First-principles data

Formula & Symmetry & Method & Cell volume (hexagonal axes) [Å³] & Number of formula units Z \\
\hline
Na$_{8}$PbO$_{6}$ & R$\bar{3}$ & DFT (r2SCAN) & 593.5 & 3 \\